Task: estimate the vdW-DF-C09 result for rock-salt silver chloride (Fm3̄m).
Answer: unit cell volume (8 atoms) 163.8 Å³

Task: estimate the r2SCAN+rVV10 result for MnNi₄O₅ (I4/m).
Answer: unit cell volume 184.8 Å³ and number of formula units Z 2